When CdSnSbP (Cc) is calculated with r2SCAN+rVV10, the bulk modulus is 55 GPa. When La2Ir4CuAs3 (P-4m2) is calculated with DFT (r2SCAN), the field gradient Vzz (La) is 1.73 ×10²¹ V/m², the quadrupole coupling size (La) is 8.61 MHz, the highest NQR line (La) is 1.75 MHz, the field gradient Vzz (Cu) is -0.53 ×10²¹ V/m² and the field gradient's asymmetry (Cu) is 0.00. We ran DFT (r2SCAN) on La2O (R-3m) and found that its net moment is 0.00 μB per atom. We ran hybrid DFT (HSE06) on a Cu interstitial in amorphous O0.6667Zr0.1667Si0.1667 (remark: this method failed its lab check; a learned potential made the glass) and found that its standard deviation over sites of the transition level above valence band (+2/+1) is 0.39 eV, its standard deviation over sites of the transition level above valence band (+1/0) is 0.18 eV, its standard deviation over sites of the transition level above valence band (0/-1) is 0.23 eV and its standard deviation over sites of the transition level above valence band (+1/-1) is 0.17 eV. We ran r2SCAN with HSE06 band edges on a Bi vacancy in BiCoSe (P213) and found that its transition level above valence band (+3/+2) is 0.22 eV and its transition level below conduction band (+3/+2) is 0.60 eV. In experiments on SrCrO4 (P21/c), the formation enthalpy is -1435 kJ/mol (monoclinic). We ran rev-vdW-DF2 on strontium chromate (P21/c) and found that its energy of formation is -2.57 eV per atom. We ran DFT-PBEsol on RuIr2Al2Si (P4mm) and found that its shear modulus is 88 GPa and its Young's modulus is 237 GPa. When ScHfZrCu (P4mm) is calculated with DFT (r2SCAN), the interband ε2 (0.5 eV) is 60, the interband ε2 (0.75 eV) is 58, the interband ε2 (1 eV) is 44, the interband ε2 (1.25 eV) is 35, the interband ε2 (1.5 eV) is 26 and the interband ε2 (2 eV) is 16. We ran r2SCAN + spin-orbit coupling on AgTaWO6 (R3) and found that its r2SCAN gap with the coupling is 1.95 eV. When positive charge carriers (holes) in Ca2(CO3)F2 (Pbcn) is calculated with HSE06 + spin-orbit coupling (remark: The holes are so heavy that they may hop rather than move in bands, which the calculation assumes), the Seebeck coefficient at 900 K (doping 1e+18 per cm³) is 870 μV/K, the Seebeck coefficient at 900 K (doping 1e+19 per cm³) is 672 μV/K, the Seebeck coefficient at 900 K (doping 1e+20 per cm³) is 473 μV/K and the Seebeck coefficient at 900 K (doping 1e+21 per cm³) is 272 μV/K. When ordered W0.75Mo0.25Ta2 (Immm) is calculated with PET-OMAD-S (machine-learned potential), the lowest optical phonon at the zone centre (negative if imaginary) is 82.32 cm⁻¹. We ran r2SCAN shifted to the HSE06 gap on Cs2PbHgF6 (Fm-3m) and found that its refractive index at long wavelengths is 1.70, its electronic permittivity is 2.88, its refractive index at 589 nm is 1.74, its Abbe number is 23, its onset of direct absorption at 1 per μm is 4.29 eV and its calculated onset above band gap is 0.79 eV. We ran DFT (r2SCAN) on Ba2SrMn2O8 (R-3m) and found that its mean electron mass is 1.63 electron masses. When MgTaPt6 (P4/mmm) is calculated with DFT (r2SCAN), the colour CIELAB (L*) is 80, the colour CIELAB (b*) is -7 and the colour CIELAB (C*) is 7. We ran DFT (r2SCAN) on Zr2IrZn (P21/m) and found that its permittivity at 633 nm (ε1) is -0.35 and its permittivity at 633 nm (ε2) is 22. We ran r2SCAN+rVV10 on PuIBrF (R3m) and found that its energy above hull is 0.0 meV/atom, its cohesive energy is 4.42 eV/atom, its density is 7.06 g/cm³ and its formation energy with spin-orbit coupling is -2.512 eV/atom.